First-principles data

Cs2CaBr4 (I4/mmm, No. 139) was studied in HSE06, where its calculated VBM–CBM gap equals 5.6 eV.
Within r2SCAN, Y5Ru2Au (I4/mcm, No. 140) is found to have a partial DOS of Y 4d states at E_F per eV and Y atom of 0.82, a partial DOS of Ru 4d states at E_F per eV and Ru atom of 0.33 and a partial DOS of Au 5d states at E_F per eV and Au atom of 0.056.